Task: estimate the GFN1-xTB (tight binding) result for Al4P3As (Amm2).
Answer: unit-cell volume (16 atoms) 342.7 Å³

Task: estimate the r²SCAN result for TiNi4Al5 (P4/mmm, no. 123).
Answer: conventional cell volume 125.8 Å³ and number of formula units Z 1

Q: What does PBE0 give for In2SiO5 (Pnnm, no. 58)?
A: The cell volume V (32 atoms) is 457.6 Å³ and the volume per atom is 14.30 Å³.

Q: What does PET-OMat-S (machine-learned potential) give for guanajuatite (bismuth(III) selenide)?
A: The unit cell volume (Z = 4) is 606.4 Å³ and the volume per atom is 30.32 Å³.

Task: estimate the GGA-PBE result for BaNiF4 (barium nickel fluoride) (Cmc21, no. 36).
Answer: volume of the conventional unit cell 364.3 Å³, number of formula units Z 4 and volume per atom 15.18 Å³

Task: estimate the r²SCAN+rVV10 result for defect chalcopyrite zinc gallium selenide.
Answer: cell volume (Z = 2) 332.8 Å³ and volume per atom 23.77 Å³

Task: estimate the r²SCAN result for CsTaB2O6 (Pmn21, no. 31).
Answer: unit-cell volume 292.4 Å³ and number of formula units Z 2

Q: What does r²SCAN+rVV10 give for PdSeS (P3m1, no. 156)?
A: The unit-cell volume is 55.62 Å³ and the number of atoms in the cell is 3.

Task: estimate the r²SCAN result for CoHf2N4 (Fd-3m, no. 227).
Answer: unit cell volume 685.4 Å³ and number of formula units Z 8

Q: What does r²SCAN+rVV10 give for Cu2Hg2SnSe5 (P21212)?
A: The cell volume V is 1004 Å³, the number of formula units Z is 4 and the volume per atom is 25.10 Å³.

Task: estimate the PET-OMat-S (machine-learned potential) result for Sc2Pd11AuIn2 (I4/mmm, no. 139).
Answer: conventional cell volume (32 atoms) 525.6 Å³ and volume per atom 16.42 Å³

Task: estimate the r²SCAN+rVV10 result for PbO (lead(II) oxide) (P213, no. 198).
Answer: unit cell volume 151.8 Å³, number of atoms in the cell 8 and volume per atom 18.98 Å³

Q: What does GGA-PBEsol give for SrPbN2 (I-42d, no. 122)?
A: The unit-cell volume (16 atoms) is 289.7 Å³.

Q: What does r²SCAN+rVV10 give for BaCdO2 (Pnma, no. 62)?
A: The unit cell volume is 266.7 Å³ and the number of atoms in the cell is 16.

Task: estimate the vdW-DF2 result for AlGa3O4 (P1, no. 1).
Answer: unit cell volume 132.4 Å³ and number of formula units Z 1

Task: estimate the PET-OMat-S (machine-learned potential) result for willemite-II silicon nitride.
Answer: unit cell volume (Z = 4) 273.4 Å³ and volume per atom 9.763 Å³

Q: What does r²SCAN give for La2Rh2Ga (C2/c, no. 15)?
A: The unit-cell volume (Z = 4) is 440.6 Å³.

Task: estimate the r²SCAN result for BaTiN2 (P21/c, no. 14).
Answer: unit cell volume 287.8 Å³ and number of formula units Z 4

Task: estimate the r²SCAN result for ScNi5Ga7 (Imm2, no. 44).
Answer: unit-cell volume 349.4 Å³, number of formula units Z 2 and volume per atom 13.44 Å³

Q: What does HSE06 give for CaBi2TiO6 (R3, no. 146)?
A: The volume of the conventional unit cell (hexagonal axes) is 426.6 Å³ and the number of formula units Z is 3.

Q: What does LDA give for Ti3Ir2NiZnAl2 (Amm2, no. 38)?
A: The unit cell volume is 251.6 Å³ and the number of formula units Z is 2.

Task: estimate the r²SCAN+rVV10 result for Cs2La2HfS6 (C2/m, no. 12).
Answer: unit cell volume 706.6 Å³ and number of atoms in the cell 22

Q: What does GGA-PBEsol give for YSc2N3 (P-3m1, no. 164)?
A: The cell volume V is 73.01 Å³, the number of atoms in the cell is 6 and the volume per atom is 12.17 Å³.

Q: What does r²SCAN give for YCo2Si3 (P-3m1, no. 164)?
A: The volume of the conventional unit cell is 86.52 Å³ and the number of atoms in the cell is 6.

Q: What does PBEsol+D3(BJ) give for Ca2N2Se (C2/c, no. 15)?
A: The cell volume V is 340.2 Å³ and the number of formula units Z is 4.

Q: What does PET-OMat-S (machine-learned potential) give for NaSbTe2 (R3m, no. 160)?
A: The volume of the conventional unit cell (hexagonal axes) is 395.0 Å³ and the number of formula units Z is 3.

Task: estimate the r²SCAN+rVV10 result for Ba5Sb4Te3 (P-3m1).
Answer: cell volume V (Z = 1) 477.6 Å³

Q: What does GGA-PBE give for LiB7 (Cmmm, no. 65)?
A: The unit cell volume (Z = 4) is 259.8 Å³ and the volume per atom is 8.120 Å³.

Q: What does GGA-PBEsol give for Na2H (P-3m1, no. 164)?
A: The unit cell volume (3 atoms) is 63.54 Å³.

Task: estimate the r²SCAN+rVV10 result for Ba3BiAs4 (Immm, no. 71).
Answer: cell volume (16 atoms) 532.8 Å³

Q: What does r²SCAN give for RuCu3Si3 (P-1, no. 2)?
A: The unit-cell volume (Z = 10) is 897.4 Å³.

Q: What does r²SCAN give for LaBiO3 (R3c, no. 161)?
A: The volume of the unit cell (hexagonal axes) is 513.9 Å³, the number of formula units Z is 6 and the volume per atom is 17.13 Å³.